Task: estimate the DFT (r2SCAN) result for C15 ZrFe2.
Answer: net moment 3.56 μB/formula unit